First-principles data

Gd3Lu5O12 (space group P1); r2SCAN; effective density of valence states at 300 K 1.6e+20 per cm³; distance to the next valence band of its spin 0.00 eV; distance to the valence top of the other spin 0.07 eV